First-principles data

Calculations on Ga2CuLaSi (Imm2, orthorhombic) with r²SCAN yield an ε″ (interband, 3 eV) of 17 and an ε″ (interband, 5 eV) of 9.5.

With r2SCAN+U, we obtain for MoGa2MnO6 (C2/c, monoclinic) an energy above hull (E_hull) of 56 meV per atom and a crystal density of 5.47 g/cm3.

With PET-MAD-S 1.6 (machine-learned potential), we obtain for AgLuSrSe3 (C2/m, monoclinic) an enthalpy of formation of -1.70 eV/atom.

With HSE, we obtain for CoSr2Si2O7 (P-421m, tetragonal) an electronic contribution to the dielectric constant of 2.80, a n of 1.67, a linear birefringence of 0.023, a sub-gap reflectivity R of 0.064 and an electronic polarizability αe of 14.9 Å³ per formula unit. When it is measured, the refractive index is 1.6487 (at 589 nm, middle principal value).

With r2SCAN+rVV10, we obtain for P63/mmc Ti(10-10) on Pnma Sn2S3(001) a closest atomic contact across the interface of 2.34 Å and an interface dipole potential of -0.598 eV.

With HSE, we obtain for ZrGeTe3 (Pnma, orthorhombic) a theoretical direct gap Eg^dir of 0.45 eV and a theoretical SOC-corrected band gap of 0.30 eV.

Calculations on BaPdBiO6 (P312) with SevenNet-0 (machine-learned potential) yield a bulk modulus B0 of 78 GPa.

With r²SCAN, we obtain for Zn6CuPt (R-3m, rhombohedral) a R at λ = 450 nm of 59 %, a R at λ = 550 nm of 65 %, a R at λ = 633 nm of 63 % and a R at λ = 650 nm of 63 %.

With DD-RSH-CAM, we obtain for the Bi vacancy (V_{Bi}) in half-Heusler BiPdLa a (+/0) CTL above the VBM of 0.25 eV and a (+/0) CTL below the CBM of 0.01 eV.

With r2SCAN shifted to the HSE06 gap, we obtain for Ca2FeN2 (Pnma) an index of refraction along a at a wavelength of 589 nm of 3.57, an index of refraction along b at a wavelength of 589 nm of 2.96 and an index of refraction along c at a wavelength of 589 nm of 3.13.

With r²SCAN, we obtain for In3NiY2 (Pmm2, orthorhombic) a Ni-site Vzz of 4.66 ×10²¹ V/m², a nickel electric field gradient (EFG) asymmetry parameter of 0.60, a magnitude of the Ni quadrupole coupling constant of 18.3 MHz and a Ni NQR frequency ν_NQR (highest line) of 9.66 MHz.

Calculations on Cl vacancy in Cs2GeCl6 (Fm-3m) (in the growth that favours it most) with r2SCAN+rVV10 with HSE06 band edges yield a formation energy in the +1 charge state with the Fermi level at the valence band maximum of -1.78 eV, a formation energy in the 0 charge state with the Fermi level at the valence band maximum of 0.75 eV and a formation energy in the -1 charge state with the Fermi level at the valence band maximum of 3.83 eV.

Calculations on Zn2NiSeO6 (C2/c) (at 300 K) with r2SCAN+U yield a κL,a of 8.9 W/m-K, a lattice thermal conductivity κl in the b direction of 12 W/m-K and a lattice thermal conductivity along the c axis of 13 W/m-K.

With r²SCAN, we obtain for Pd3IrCa2Ge4 (P-4m2, tetragonal) an unscreened free-electron (Drude) plasma energy of 4.66 eV, a minimum Drude plasma frequency over polarization directions of 2.07 eV, an energy of the lowest plasmon mode of 14.10 eV, a LSPR quality factor −ε′/ε″ (λ = 633 nm) of 0.42, a solar absorptance of an opaque sample of 37 % and a light transmittance τv of a 10 nm layer of 33 %.

With r²SCAN, we obtain for Au4La3Ca3 (Amm2, orthorhombic) a shear modulus of 11.6 GPa, an elastic modulus of 32.3 GPa, a Poisson's ratio σ of 0.40, a crystal density of 7.69 g/cm3, a bulk modulus −V(∂P/∂V) of 51.7 GPa and a universal elastic anisotropy index of 1.7.

Calculations on LuCo3P2 (Pmmn) with r²SCAN yield a density of states at the Fermi energy of 0.44 per eV per atom.

Calculations on monolayer ZrSe2 on Pb(111) with r2SCAN+rVV10 yield a work of adhesion W_adh for rigid separation of 0.535 J/m^2, a vertical distance between the monolayer and the surface of 3.12 Å, a work function Φ of the contact of 3.86 eV and a vacuum level shift on adding the 2D layer of 1.22 eV.

With r2SCAN with spin–orbit coupling, we obtain for electron transport in Cu2GeS3 (Imm2, orthorhombic) (remark: The undoped crystal's own electrons and holes change the coefficient by 10 μV/K or more up to 10¹⁹ per cm³ at 300 K, up to 10²⁰ at 600 K and up to 10²⁰ at 900 K, and the second set's often at heavier doping and lower temperature too. Those values hang on the overlap, and on giving electrons and holes the same relaxation time. r2SCAN can close a real gap. HSE06 gives these bands a gap of 0.65 eV) a (S²σ/τ)_max at T = 600 K subject to abs(S) ≥ 100 μV/K of 23 ×10¹⁰ W/(m K² s).

With r²SCAN, we obtain for HfPd9Zn2 (P4/mmm) a Re εr at 633 nm wavelength of 10 and an ε″(633 nm) of 24.

Calculations on monolayer PdSe2 stacked on monolayer ZrS2 with r2SCAN+rVV10 yield an adhesion energy of 14.11 meV Å⁻², a vertical distance between the layers of 3.212 Å and an interface dipole energy of -0.146 eV.

Calculations on PaS2I (Pmmn) (at 300 K) with r2SCAN+rVV10 yield a cubic force at classical thermal amplitudes (% of harmonic) of 17, a percent 4-phonon contribution to τ⁻¹ of heat-carrying phonons of 13 and a percentage of lattice thermal conductivity from wave-like tunnelling of 1.

With HSE06 with spin–orbit coupling, we obtain for holes in Y3TaO7 (P-1) a thermopower at 600 K for a doping level of 1e+18 cm⁻³ of 778 μV/K, a thermopower at 600 K for a doping level of 1e+19 cm⁻³ of 579 μV/K, a thermopower at 600 K for a doping level of 1e+20 cm⁻³ of 382 μV/K and a thermopower at 600 K for a doping level of 1e+21 cm⁻³ of 191 μV/K.

Calculations on Mo2Nb3Ta4 (P-1, triclinic) with r²SCAN yield a theoretical SOC-corrected band gap of 0.00 eV.

Calculations on TlPu3Br8 (R-3m) with r2SCAN+rVV10 yield a local magnetic moment on Pu of 5.30 Bohr magnetons.